Calculated properties

iron tetraphosphide (C2221), T/K = 300 | r²SCAN | lattice thermal conductivity (kL) 35 W/mK | phonon thermal conductivity of the isotopically pure crystal 36 W/mK | phonon thermal conductivity for a grain size of 100 nm 20 W/mK | phononic thermal diffusivity 15 mm²/s | isochoric volumetric heat capacity 2.36 MJ/(m³ K) | heat-capacity-weighted anharmonic linewidth (% of frequency) 0.21
SnB2O3F2 (P31m), T/K = 300 | r²SCAN+rVV10 | a-axis lattice thermal conductivity 14 W/mK | lattice contribution to the b-axis thermal conductivity 14 W/mK | LTC along the c-axis 4.5 W/mK